## GaKGeS4 (I-4, no. 82)
DFT (LDA) results
conventional cell volume: 336.4 Å³
number of atoms in the cell: 14

## cubic ZrC
DFT (LDA) results
conventional cell volume (Z = 4): 100.0 Å³

## Zn2HgS3 (Imm2, no. 44)
PET-OMAD-S+D3(BJ) (machine-learned potential) results
conventional cell volume (Z = 2): 244.7 Å³

## NiTi3Te6 (R-3, no. 148)
PET-OMat-S (machine-learned potential) results
conventional cell volume (hexagonal axes): 721.4 Å³
number of formula units Z: 3

## VMo6 (C2/m)
DFT-PBEsol results
conventional cell volume: 209.2 Å³
number of atoms in the cell: 14

## WLa2S6 (R-3, no. 148)
DFT-PBE results
conventional cell volume (hexagonal axes, Z = 3): 605.1 Å³

## SiVN2F2 (Pm, no. 6)
PET-OMat-S (machine-learned potential) results
conventional cell volume (6 atoms): 83.72 Å³

## half-Heusler LuPdSb (F-43m)
DFT (LDA) results
conventional cell volume (12 atoms): 258.1 Å³

## Rb2NaGdCl6 (Fm-3m)
PBE+U results
conventional cell volume: 1278 Å³
number of atoms in the cell: 40
volume per atom: 31.96 Å³

## Mn5Ba6O16 (Cmce, no. 64)
r²SCAN+rVV10 results
conventional cell volume: 1477 Å³
number of atoms in the cell: 108

## PbGe5 (P21/m, no. 11)
DFT-r2SCAN results
conventional cell volume (Z = 2): 307.3 Å³

## LuSi (Cmcm, no. 63)
DFT-PBEsol results
conventional cell volume (Z = 4): 154.9 Å³
volume per atom: 19.36 Å³

## Cu3Y2As4 (P21/m, no. 11)
r²SCAN+rVV10 results
conventional cell volume: 319.0 Å³
number of atoms in the cell: 18
volume per atom: 17.72 Å³

## In2Al2S5O (C2)
r²SCAN+D3(BJ) results
conventional cell volume: 354.0 Å³
number of formula units Z: 2

## GaMnVC (P-3m1, no. 164)
DFT-PBEsol results
conventional cell volume (Z = 2): 90.08 Å³
volume per atom: 11.26 Å³

## PdHfGe (Pnma, no. 62)
HISS+SOC results
conventional cell volume (Z = 4): 199.6 Å³
volume per atom: 16.63 Å³

## WMoO6 (P21/m)
DFT-PBE results
conventional cell volume: 231.3 Å³
number of formula units Z: 2

## Ni3PtFeMn (P4mm, no. 99)
MACE-MPA-0 (machine-learned potential) results
conventional cell volume (Z = 1): 74.67 Å³

## SiO2 (I4/mmm, no. 139)
DFT-PBE results
conventional cell volume: 428.2 Å³
number of formula units Z: 8

## Cs2PdS2 (Immm)
DFT-r2SCAN results
conventional cell volume (Z = 2): 293.5 Å³

## Ti2W7 (P-3m1)
MACE-MPA-0 (machine-learned potential) results
conventional cell volume: 144.7 Å³
number of formula units Z: 1

## MgPt2Si (I4/mmm)
DFT-r2SCAN results
conventional cell volume (Z = 2): 116.5 Å³

## InZn5Cu5Ni12Te2 (P4/mmm, no. 123)
DFT-r2SCAN results
conventional cell volume (25 atoms): 335.8 Å³

## TaZrBa2O6 (Fm-3m, no. 225)
DFT (LDA) results
conventional cell volume: 551.0 Å³
number of atoms in the cell: 40